Computed values

Task: estimate the DFT (r2SCAN) result for YCuS2 (P3m1).
Answer: unit cell volume 81.00 Å³, number of formula units Z 1 and volume per atom 20.25 Å³

Task: estimate the hybrid DFT (HSE06) result for Li3CuS2 (I-42d).
Answer: volume of the conventional unit cell (24 atoms) 354.7 Å³

Task: estimate the r2SCAN+U result for KNa2FeF6 (Fm-3m).
Answer: volume of the unit cell (Z = 4) 659.2 Å³

Q: What does r2SCAN+D3(BJ) give for GaB2N2P (P3m1)?
A: The unit cell volume (Z = 2) is 127.7 Å³.

Q: What does PBE+U give for PrMnGeO5 (P-1)?
A: The volume of the unit cell is 207.2 Å³, the number of formula units Z is 2 and the volume per atom is 12.95 Å³.

Task: estimate the DFT-PBEsol result for rutile cobalt difluoride.
Answer: unit-cell volume (Z = 2) 68.04 Å³ and volume per atom 11.34 Å³

Q: What does PBE+D3 give for BaTm2ZnO5 (Pnma)?
A: The volume of the conventional unit cell is 481.0 Å³, the number of formula units Z is 4 and the volume per atom is 13.36 Å³.

Q: What does MACE-MPA-0 (machine-learned potential) give for Fe3PdC (Pm-3m)?
A: The volume of the conventional unit cell is 56.28 Å³ and the number of atoms in the cell is 5.

Q: What does DFT-PBEsol give for YSc5C4 (C2/m)?
A: The unit-cell volume (20 atoms) is 337.2 Å³ and the volume per atom is 16.86 Å³.

Q: What does optB88-vdW give for WZrTe4 (P21/m)?
A: The conventional cell volume (Z = 2) is 357.2 Å³.

Task: estimate the rVV10 result for InSbSeTe2 (R3m).
Answer: cell volume (hexagonal axes) 473.0 Å³, number of atoms in the cell 15 and volume per atom 31.53 Å³

Task: estimate the DFT (r2SCAN) result for KSrI3 (Cmcm).
Answer: unit-cell volume (Z = 4) 884.9 Å³